Simulation summary

## chalcopyrite CuAlSe₂
r2SCAN+rVV10 results
magnetic moment: 0.00 μB per formula unit

## C₁₆H₂₄Br₄CuN₂ (C2)
HSE06+D3 results
remark: another spin order may be lower
magnetic moment: 1.00 μB per formula unit

## Zr2RhH2 (I4/mmm)
r2SCAN meta-GGA results
magnetic moment: 0.00 μB per formula unit

## ZrBeB (P-6m2)
DFT (PBEsol) results
magnetic moment: 0.00 μB per formula unit

## KCu₂F₆ (Ima2)
r2SCAN+rVV10 results
magnetic moment: 0.01 μB per formula unit

## Zn₂MnI₆ (P-31m)
HISS results
remark: another spin order may be lower
magnetic moment: 5.00 μB per formula unit

## TaCo (P4/nmm)
BLYP results
magnetic moment: 0.49 μB per formula unit

## Mg₂Ta₂O₇ (P2₁/c)
r2SCAN meta-GGA results
magnetic moment: 0.00 μB per formula unit

## Sc₃Zr (P2₁/m)
r2SCAN meta-GGA results
magnetic moment: 1.65 μB per formula unit

## LaAg₃F₁₂ (R-3)
r2SCAN meta-GGA results
magnetic moment: 0.00 μB per formula unit

## Rb₂KSbCl₆ (Fm-3m)
r2SCAN+rVV10 results
magnetic moment: 0.00 μB per formula unit

## AgCuFe₂O₄ (P-6m2)
optB88-vdW results
remark: other calculations of this phase find no net moment
magnetic moment: 2.03 μB per formula unit

## L12 Fe₃Ga
DFT (PBEsol) results
magnetic moment: 6.84 μB per formula unit

## SrCd₃O₄ (Cmmm)
HSE06 hybrid DFT results
magnetic moment: 0.00 μB per formula unit

## PbAs₂O₆ (C2/c)
r2SCAN meta-GGA results
magnetic moment: 0.00 μB per formula unit

## Ti₄CoPd (P4/mmm)
r2SCAN meta-GGA results
magnetic moment: 0.57 μB per formula unit

## GdTlS₂ (R-3m)
PBEsol+U+SOC results
remark: other calculations of this phase find no net moment
magnetic moment: 6.96 μB per formula unit

## Ba2Ac2Mn4O11 (Cmmm)
r2SCAN+U results
magnetic moment: 0.00 μB per formula unit

## KCr₂Te₄ (R-3m)
r2SCAN+rVV10 results
magnetic moment: 0.00 μB per formula unit

## CoPt (Pmma)
AM05 results
magnetic moment: 2.30 μB per formula unit

## K₄ScPu₃O₁₂ (Im-3m)
r2SCAN meta-GGA results
magnetic moment: 7.0 μB per formula unit

## MnP-type FeP (Pnma)
r2SCAN meta-GGA results
remark: not the ground state
magnetic moment: 0.47 μB per formula unit

## RbZr₂Ti₄Si₁₀AsTe (Imm2)
r2SCAN meta-GGA results
magnetic moment: 0.00 μB per formula unit

## Cu₂CoHfSe₄ (I-42m)
DFT (PBEsol) results
remark: another spin order may be lower
magnetic moment: 3.00 μB per formula unit